r2SCAN+D3(BJ) predicts that ZrTeS2 (space group Pm, no. 6) has an average distance from S to the nearest atom of 2.349 Å and an average distance from Te to the nearest atom of 2.771 Å.